{"compound": "PtSi3P2", "space_group": "P1, No. 1", "system": "point defect Se_P, 1a position with (x, y, z) = (0.44, 0.68, 0.33)", "method": "r²SCAN with HSE06 band edges", "remark": "further charges may be stable", "charge-state transition level (+/0) referenced to the VBM [eV]": 1.01, "donor ionization energy (+/0) [eV]": 0.01}
{"compound": "amorphous Al2HfO5", "system": "point defect Ga_Al, site-averaged", "method": "HSE06", "remark": "this method failed its lab check; a learned potential made the glass", "acceptor ionization energy (0/-) [eV]": 5.32, "charge-state transition level (0/-) under the CBM [eV]": 0.41, "charge-state transition level (-/2-) referenced to the VBM [eV]": 4.56, "charge-state transition level (-/2-) under the CBM [eV]": 1.17, "charge-state transition level (0/2-) referenced to the VBM [eV]": 4.94, "charge-state transition level (0/2-) under the CBM [eV]": 0.79}
{"compound": "AuPS4", "space_group": "P-1, No. 2", "system": "point defect Cl_S, 2i site at (0.33, 0.97, 0.83)", "method": "HSE06", "charge-state transition level (+/0) referenced to the VBM [eV]": 0.56, "donor ionization energy (+/0) [eV]": 1.31, "acceptor ionization energy (0/-) [eV]": 1.42, "charge-state transition level (0/-) under the CBM [eV]": 0.45}
{"compound": "ScVO4 (scandium vanadate)", "space_group": "Cmcm, No. 63", "system": "point defect Va_O, frac. coords [0, 0.24, 0.04], Wyckoff symbol 8f", "method": "HSE06", "remark": "further charges may be stable", "charge-state transition level (2+/+) referenced to the VBM [eV]": 2.03, "charge-state transition level (2+/+) under the CBM [eV]": 2.60}
{"compound": "amorphous Nb2O5", "system": "point defect Ge_Nb, site-averaged", "method": "r2SCAN", "remark": "the same calculation in HSE06 failed its lab check; a learned potential made the glass", "acceptor ionization energy (0/-) [eV]": 0.36, "charge-state transition level (-/2-) referenced to the VBM [eV]": 3.17, "charge-state transition level (2-/3-) referenced to the VBM [eV]": 3.03, "charge-state transition level (-/3-) referenced to the VBM [eV]": 3.10}
{"compound": "SrCuScSe2S", "space_group": "Cmcm", "system": "N on S's site", "method": "HSE06", "acceptor ionization energy (0/-) [eV]": 0.02, "charge-state transition level (0/-) under the CBM [eV]": 1.59}
{"compound": "InGaZnO4", "space_group": "P2/m", "system": "Sn on In's site next to a vacancy of Zn, an ordered alloy", "method": "r2SCAN", "remark": "the host may rearrange around Sn_In–v_Zn(+1); Sn_In–v_Zn can rearrange into a lower defect", "charge-state transition level (+/-) referenced to the VBM [eV]": 0.04}
{"compound": "amorphous Sc2O3", "system": "Al on Sc's site, mean over sites", "method": "r2SCAN", "remark": "the same calculation in HSE06 failed its lab check; a learned potential made the glass", "charge-state transition level (+/0) referenced to the VBM [eV]": 0.31, "acceptor ionization energy (0/-) [eV]": 4.13}
{"compound": "SnHf3O8", "space_group": "P2, No. 3", "system": "point defect V_O, 2e site (0.23, 0.92, 0.33)", "method": "r²SCAN with HSE06 band edges", "remark": "further charges may be stable", "charge-state transition level (2+/0) referenced to the VBM [eV]": 2.77, "charge-state transition level (2+/0) under the CBM [eV]": 2.73}
{"compound": "Ba2LaBiO6", "space_group": "C2/m", "system": "O vacancy, site 4i at 0.27 0 0.19", "method": "DD-RSH-CAM", "remark": "further charges may be stable", "charge-state transition level (2+/0) referenced to the VBM [eV]": 2.74, "charge-state transition level (2+/0) under the CBM [eV]": 1.90}
{"compound": "monoclinic rubidium tantalate", "system": "point defect C_O, 4i site at (0.12, 0, 0.45)", "method": "r²SCAN with HSE06 band edges", "charge-state transition level (4+/3+) referenced to the VBM [eV]": 1.86, "charge-state transition level (4+/3+) under the CBM [eV]": 3.28}
{"compound": "Si (silicon)", "system": "Ge_Si-V_Si pair", "method": "r2SCAN", "charge-state transition level (2+/+) referenced to the VBM [eV]": -0.11, "charge-state transition level (+/0) referenced to the VBM [eV]": 0.07, "acceptor ionization energy (0/-) [eV]": 0.46}
{"compound": "CdMg2S3", "space_group": "Fdd2, No. 43", "system": "point defect Cd_S, Wyck. 16b, frac. coords. 0.0 0.25 0.37", "method": "r²SCAN with HSE06 band edges", "remark": "further charges may be stable", "charge-state transition level (2+/+) referenced to the VBM [eV]": 2.31, "charge-state transition level (2+/+) under the CBM [eV]": 1.27, "charge-state transition level (+/0) referenced to the VBM [eV]": 2.63, "donor ionization energy (+/0) [eV]": 0.94}
{"compound": "4H-SiC", "space_group": "P63mc", "system": "Si on C's site next to vanadium (V, which isn't a vacancy) on Si's site", "method": "r2SCAN", "charge-state transition level (3+/2+) referenced to the VBM [eV]": -0.12, "charge-state transition level (2+/+) referenced to the VBM [eV]": -0.05, "charge-state transition level (+/0) referenced to the VBM [eV]": 1.19, "acceptor ionization energy (0/-) [eV]": 1.92}
{"compound": "type-II clathrate germanium", "space_group": "Fd-3m, No. 227", "system": "point defect Ge_i", "method": "HSE06", "remark": "further charges may be stable", "charge-state transition level (2+/0) referenced to the VBM [eV]": 1.18, "charge-state transition level (2+/0) under the CBM [eV]": 0.24}
{"compound": "BiTeI (bismuth telluroiodide)", "space_group": "P21/m, No. 11", "system": "point defect V_Te", "method": "HSE06", "remark": "further charges may be stable", "charge-state transition level (2+/0) referenced to the VBM [eV]": 0.58, "charge-state transition level (2+/0) under the CBM [eV]": 1.15, "charge-state transition level (0/2-) referenced to the VBM [eV]": 1.25, "charge-state transition level (0/2-) under the CBM [eV]": 0.47}
{"compound": "Ca4Bi2O", "space_group": "I4/mmm", "system": "N on O's site", "method": "r²SCAN+rVV10 with HSE06 band edges", "acceptor ionization energy (0/-) [eV]": 0.01, "charge-state transition level (0/-) under the CBM [eV]": 1.42}
{"compound": "minrecordite CaZnC2O6", "system": "point defect H_i", "method": "r²SCAN with HSE06 band edges", "charge-state transition level (+/-) referenced to the VBM [eV]": 3.17, "charge-state transition level (+/-) under the CBM [eV]": 3.01}
{"compound": "WLa2O6", "space_group": "Pmn21, No. 31", "system": "point defect W_i", "method": "HSE06", "charge-state transition level (+/0) referenced to the VBM [eV]": 4.16, "donor ionization energy (+/0) [eV]": 0.18}
{"compound": "dehydroxylated pyrophyllite (Al2Si4O11)", "space_group": "P-1, No. 2", "system": "point defect P_Si, 2i site at (0.23, 0.51, 0.7)", "method": "DD-RSH-CAM", "charge-state transition level (+/-) referenced to the VBM [eV]": 7.08, "charge-state transition level (+/-) under the CBM [eV]": 2.05}
{"compound": "PdSeO3 (palladium selenite)", "space_group": "P21/m, No. 11", "system": "point defect V_O, 4f site at (0.3, 0.54, 0.29)", "method": "r²SCAN+rVV10 with HSE06 band edges", "acceptor ionization energy (0/-) [eV]": 2.36, "charge-state transition level (0/-) under the CBM [eV]": 0.48}
{"compound": "alpha-quartz silica", "system": "point defect B_Si", "method": "r2SCAN", "charge-state transition level (+/0) referenced to the VBM [eV]": -0.12, "acceptor ionization energy (0/-) [eV]": 1.17}
{"compound": "Mg3Te2Se", "space_group": "Cc", "system": "Se on Te's site, site 4a at 0.39 0.25 0.64", "method": "r²SCAN+rVV10 with HSE06 band edges", "charge-state transition level (+/0) referenced to the VBM [eV]": 0.13, "donor ionization energy (+/0) [eV]": 3.07}
{"compound": "K2GeAs2", "space_group": "Ibam, No. 72", "system": "point defect V_Ge", "method": "r²SCAN+rVV10 with HSE06 band edges", "charge-state transition level (2+/+) referenced to the VBM [eV]": 0.03, "charge-state transition level (2+/+) under the CBM [eV]": 1.54, "charge-state transition level (+/0) referenced to the VBM [eV]": 0.34, "donor ionization energy (+/0) [eV]": 1.23}